First-principles data

crystal; space group; method; remark; result
CoPS; Pbca; r²SCAN+SOC; The undoped crystal's own electrons and holes change the coefficient by 10 μV/K or more up to 10¹⁸ per cm³ at 900 K, and the second set's often at heavier doping and lower temperature too. Those values hang on the gap, and on giving electrons and holes the same relaxation time. r2SCAN usually makes a gap too narrow. HSE06 gives these bands a gap of 1.88 eV; "undoped conductivity over relaxation time (a, 600 K) 5.7e-05 ×10¹⁸ per Ω m s; undoped conductivity over relaxation time (a, 900 K) 0.0058 ×10¹⁸ per Ω m s; undoped conductivity over relaxation time (b, 600 K) 0.00015 ×10¹⁸ per Ω m s; undoped conductivity over relaxation time (b, 900 K) 0.013 ×10¹⁸ per Ω m s; undoped conductivity over relaxation time (c, 600 K) 7.1e-05 ×10¹⁸ per Ω m s; undoped conductivity over relaxation time (c, 900 K) 0.0072 ×10¹⁸ per Ω m s"
ScGe2SbS5; Cm, monoclinic; MS2; -; calculated smallest direct gap 1.392 eV